First-principles data

crystal  space group  system  method  remark  result
tetragonal Ti-Ir-Ag compound Ti4IrAg  No. 123  -  HISS  -  average DOS within approximately ±0.2 eV of the Fermi level 0.280 states/eV per atom
HfAgZn2  F-43m  -  WC  -  average DOS within approximately ±0.2 eV of the Fermi level 0.360 states/eV per atom; mean carrier speed at the Fermi energy 6.746 10⁵ m/s
Zr3AlS  Cmcm  -  PBEsol  -  average DOS within approximately ±0.2 eV of the Fermi level 0.779 states/eV per atom; Voigt–Reuss–Hill shear modulus 52.08 GPa; Young's modulus (Voigt–Reuss–Hill average) 137.2 GPa; ν (Hill average) 0.318; polycrystalline P-wave velocity 5.876 km s⁻¹; shear sound speed (polycrystalline) 3.038 km s⁻¹
orthorhombic Ni-Cu-Ga compound Ni3Cu2Ga (100)  No. 65  film thickness 5.5 Å  HSEsol+SOC  doubtful  average DOS within approximately ±0.2 eV of the Fermi level 0.366 states/eV per atom
orthorhombic Zr-Sn compound Zr2Sn  No. 65  -  r2SCAN  -  average DOS within approximately ±0.2 eV of the Fermi level 0.695 states/eV per atom
MoReS3Te  Pmn21  sheet, 4 layers  HSE06+D3(BJ)  doubtful: the differences between the cells may be largely numerical noise or rounding  average DOS within approximately ±0.2 eV of the Fermi level 0.466 states/eV per atom
Ti2VWN2  P4mm  -  r2SCAN+SOC  -  average DOS within approximately ±0.2 eV of the Fermi level 0.605 states/eV per atom
AuCu3-type LaSn3  -  -  PBEsol+SOC  -  average DOS within approximately ±0.2 eV of the Fermi level 0.654 states/eV per atom
trigonal Pd-Ni-In compound PdNiIn3 (11-20)  No. 164  film thickness 4.4 Å  r2SCAN  doubtful  average DOS within approximately ±0.2 eV of the Fermi level 0.507 states/eV per atom
Nb2Pd3  Immm  -  PBEsol  -  average DOS within approximately ±0.2 eV of the Fermi level 0.705 states/eV per atom; Voigt–Reuss–Hill shear modulus 82.40 GPa; Young's modulus (Voigt–Reuss–Hill average) 219.4 GPa; ν (Hill average) 0.331; polycrystalline P-wave velocity 5.495 km s⁻¹; shear sound speed (polycrystalline) 2.761 km s⁻¹
BiTaSe4  C2/m  -  BEEF-vdW  -  average DOS within approximately ±0.2 eV of the Fermi level 0.188 states/eV per atom
orthorhombic In2Ga2N3As  No. 25  +3.6% isotropic strain within the (010) plane  optB86b-vdW  -  average DOS within approximately ±0.2 eV of the Fermi level 0.157 states/eV per atom
hexagonal Mg-La-Pt-Pd compound Mg3La3Pt2Pd  No. 189  -  HSEsol  -  average DOS within approximately ±0.2 eV of the Fermi level 0.615 states/eV per atom
cubic W-Au compound W3Au  No. 223  +1.6% [111] uniaxial strain  rev-vdW-DF2  doubtful  average DOS within approximately ±0.2 eV of the Fermi level 0.635 states/eV per atom
TiMo5  Cmmm  on the lattice of VMo5  r2SCAN  -  average DOS within approximately ±0.2 eV of the Fermi level 0.434 states/eV per atom
TiNbO4  I-4m2  -  PBEsol  doubtful: the cells may be in different spin or electronic states, so their differences needn't come from the stated change  average DOS within approximately ±0.2 eV of the Fermi level 0.634 states/eV per atom